DFT results

MACE-MPA-0 (machine-learned potential) predicts that Sc₄HfZrIn₂ (space group I4/mmm) has a polycrystalline shear wave velocity of 2.606 km s⁻¹ and a θD from elastic constants of 303.5 K.
r2SCAN gives the (10-11) surface of corundum-type Ti2O3 (space group R-3c) (ending in O over Ti, O and Ti) a tensile surface stress τ averaged over in-plane directions of 0.0 N/m.
HSE06 gives the Li-In pair (Liᵢ–In_{Ga}) in cubic gallium arsenide a net spin moment at charge +1 of 0 μ_B.
r²SCAN with HSE06 band edges gives a C-on-N substitution in Sr₂VN₃ (space group C2/c) (on the 4e position, fractional coordinates 0, 0.55, 0.25) (remark: further charges may be stable) a number of unpaired electrons (q = +1) of 2, a number of unpaired electrons (q = 0) of 1 and a number of unpaired electrons (q = -1) of 0.00.
PET-OMat-S (machine-learned potential) gives Hg₃CdSe₂Te₂ (space group R3m) a K0 of 36 GPa.
r2SCAN gives LaCuAu (space group P6̄m2) a Fermi-level density of states of 0.60 per eV per atom.
r²SCAN with HSE06 band edges gives an As-on-Se substitution in Ag₃PSe₄ (space group Pmn2₁) (Wyckoff position 4b at (0.23, 0.64, 0.5), most favourable chemical potential limit for the defect) (remark: further charges may be stable) a formation energy with the Fermi level at midgap of 1.41 eV.
r2SCAN predicts that CoIr3Ga4 (space group I4/mmm) has an average Bader charge of Co of 0.04 e, an average Bader charge of Ir of -1.04 e and an average Bader charge of Ga of 0.77 e.
r2SCAN gives Mg3Pt2Ag (space group P4/mmm) a modulus of rigidity (G) of 44.3 GPa, a Young's modulus (Y) of 116 GPa, a ν of 0.31, a calculated density of 9.68 g/cm3, a K of 101 GPa and an elastic anisotropy index Aᵁ of 1.9.
r2SCAN predicts that Pd₅Se₄ (space group P2₁/c) has an elastic constant C46 of 1.2 GPa.
r2SCAN gives SrSnN2 (space group I-42d) (remark: signs depend on the cell's orientation) a linear electro-optic coefficient r63 of -3.32 pm/V and a linear electro-optic coefficient r41 of -1.86 pm/V.
r2SCAN predicts that boron replacing silicon at the interface between Pt₂Si(001) and Si(001) (1.69 x 10^14 cm^-2) (remark: the contact is strongly strained; the reference site may not be converged; an idealized interface; this method failed its lab check) has an interfacial segregation energy (Si bulk reference) of -0.42 eV, an E(solute at interface) − E(solute in bulk Pt₂Si) of -1.27 eV and a transfer energy from bulk Si to bulk Pt₂Si of 0.85 eV.
r2SCAN predicts that Mg2AuZn (space group P4/mmm) has a spectral reflectance R(λ) at 450 nm of 85 %, a spectral reflectance R(λ) at 550 nm of 87 %, a spectral reflectance R(λ) at 633 nm of 88 % and a spectral reflectance R(λ) at 650 nm of 88 %.
r2SCAN gives MoMnCo₂₁B₆ (space group F4̄3m) a plasma frequency of 1.77 eV, a vF,rms of 1.38 ×10⁵ m/s, a resistivity–mean free path product (ρλ) of 25.6 ×10⁻¹⁶ Ω m² and a transport spin polarisation of 4 %.
r²SCAN+rVV10 predicts that 1L-phosphorene/1L-Bi₂Te₃ has an interlayer binding energy per unit area of 16.6 meV Å⁻², an interlayer separation of 3.49 Å and a potential step due to the interface dipole of 0.0381 eV.
PBEsol gives Lu₄FeZn₃ (space group P4/mmm) a density of states within about 0.2 eV of the Fermi energy of 0.763 states/eV per atom, a VRH shear modulus G of 38.45 GPa, a polycrystalline Young's modulus (Hill) of 99.81 GPa, an elastic stiffness coefficient c11 of 123.6 GPa, an elastic stiffness coefficient c12 of 60.61 GPa and an elastic stiffness coefficient c13 of 67.65 GPa.